DFT results

Task: estimate the rMS-RPBEl result for Ca2MnV2O8 [C2/m] (remark: another spin order may be lower).
Answer: magnetic moment 5.00 μB/formula unit

Task: estimate the HSEsol result for BaAl2Se4 [Cccm].
Answer: magnetic moment 0.00 μB/formula unit

Q: What does DFT (r2SCAN) give for SnS2 [Fd-3m]?
A: The magnetic moment is 0.00 μB/formula unit.

Q: What does DFT (r2SCAN) give for Ag5SeF4 [I4/m]?
A: The magnetic moment is 0.00 μB/formula unit.

Task: estimate the DFT (r2SCAN) result for NaCl-type LaO.
Answer: magnetic moment 0.00 μB/formula unit

Task: estimate the DFT (PBEsol) result for UPb [I41/amd] (remark: other calculations of this phase find no net moment).
Answer: magnetic moment 2.77 μB/formula unit

Task: estimate the DFT (r2SCAN) result for Sr4Ca6(O2)(PO4)6 [P3].
Answer: magnetic moment 0.00 μB/formula unit

Task: estimate the r2SCAN+rVV10 result for double perovskite Sr2MgUO6.
Answer: magnetic moment 0.00 μB/formula unit